First-principles data

1. potassium carbodiimide [C2/m]: r2SCAN density 2.19 g/cm³, energy above competing phases -161 meV/atom, cohesive energy 4.38 eV/atom